Simulation summary

BeTe [F-43m], +2.4% uniaxial strain along [110], other dimensions held by HSE06 → computed band gap 2.56 eV [measured: unstrained BeTe (F-43m): band gap 2.8 eV]
TlLaOSe [C2/m] by r2SCAN+rVV10 → principal EFG component V_zz at the O site 0.92 ×10²¹ V/m², O-site field-gradient asymmetry parameter 0.21, magnitude of the O quadrupole coupling constant 0.571 MHz, highest O NQR frequency 0.170 MHz, principal EFG component V_zz at the Se site -2.01 ×10²¹ V/m², Se-site field-gradient asymmetry parameter 0.55
Na2(OH)Cl [P21/m] by r2SCAN → E_f -1.70 eV per atom
Ti3TaC2As2 [P3m1] by rSCAN (remark: doubtful: it includes the strain energy of another functional's geometry) → E_f -0.99 eV per atom
CsRbH4P2 [Pm] by r2SCAN → frequency of the lowest Γ-point optical mode (negative values denote imaginary frequencies) 30.97 cm^-1, mean high-frequency relative permittivity 2.940, static refractive index n(0) averaged over directions 1.714
ScAlGe [Cmcm] by rSCAN → N(E) within ~0.2 eV of E_F 0.290 states/eV per atom
NiRh2Zn4 [I4/mmm] by r2SCAN → Ni 3d partial density of states at the Fermi level per eV per Ni atom 0.17, Rh 4d partial density of states at the Fermi level per eV per Rh atom 0.22, Zn 3d partial density of states at the Fermi level per eV per Zn atom 0.008
LiCu2UCl8 [P-1] by r2SCAN+U → on-site magnetic moment m_Cu -0.37 Bohr magnetons, on-site magnetic moment m_U 1.86 Bohr magnetons
2H-MoS2 [P63/mmc], C on S's site next to Re on Mo's site by HSE06 → (+/0) CTL above the VBM 0.11 eV, (+/0) CTL below the CBM 1.32 eV, (0/-) CTL above the VBM 0.91 eV, (0/-) CTL below the CBM 0.53 eV
Mg6NbGa12 [R-3] by r2SCAN → principal EFG component V_zz at the Mg site 0.34 ×10²¹ V/m², Mg-site field-gradient asymmetry parameter 0.84, magnitude of the Mg quadrupole coupling constant 1.63 MHz, highest Mg NQR frequency 0.443 MHz, principal EFG component V_zz at the Nb site -2.02 ×10²¹ V/m², Nb-site field-gradient asymmetry parameter 0.00
Rb2TlTeS [P21/m] by r2SCAN+rVV10 → luminous transmittance of a 10 nm thick film 79 %, spectral extent of optical hyperbolicity 1.46 eV, average interband contribution to Im(ε) in the 800–2500 nm range 0.48
C14H12ClNO3S [P-1] by HSE06 → computed band gap 4.51 eV